According to Boltzmann equation in r2SCAN, LiLu₂AgMg₈S₁₂ in C2, no. 5 (temperature: 450) has an average lattice thermal conductivity at 450 K from the Boltzmann transport equation with r2SCAN of 1.13 W/(m·K), a minimum principal component of κph(450 K) from the BTE at the r²SCAN level of 1.09 W/(m·K), an anisotropy factor κ_lat(max)/κ_lat(min) at T = 450 K from the BTE with the r2SCAN meta-GGA of 1.06 and a r2SCAN BTE mode-averaged phonon linewidth normalized by frequency at 450 K of 6.80 %.